[MACE-MPA-0 (machine-learned potential)] MgCd4ZnSe5S (space group Pm): conventional cell volume = 334.5 Å³, number of formula units Z = 1, volume per atom = 27.87 Å³
[r²SCAN] Sc2GeMoO8 (space group I-4): conventional cell volume = 253.0 Å³, number of formula units Z = 2